DFT results

[DFT-PBEsol] rhombohedral Ni₂Cu₅ (space group R3̄m): cell volume V (hexagonal axes) = 231.8 Å³, number of atoms in the cell = 21
[DFT-PBEsol] trigonal Ti₂N (space group P3̄m1): cell volume V = 36.27 Å³, number of formula units Z = 1, volume per atom = 12.09 Å³
[SevenNet-l3i5 (machine-learned potential)] orthorhombic Nb₃FeCu (space group Fmmm): unit cell volume = 639.0 Å³, number of atoms in the cell = 40, volume per atom = 15.97 Å³
[DFT-r2SCAN] rhombohedral SrB₂S₄ (space group R3̄): unit cell volume (hexagonal axes, 63 atoms) = 1423 Å³
[DFT-PBEsol] hexagonal TaTiIr₆ (space group P6̄m2): conventional cell volume = 115.1 Å³, number of atoms in the cell = 8
[DFT-r2SCAN] SrV4O9 (space group P4/n): volume of the unit cell (Z = 2) = 371.3 Å³
[DFT-r2SCAN] Ba7B4S13 (space group C2/c): unit-cell volume (Z = 4) = 2518 Å³
[SevenNet-l3i5 (machine-learned potential)] tetragonal NaLaSi₂O₆ (space group P4/mmm): unit cell volume = 98.24 Å³, number of formula units Z = 1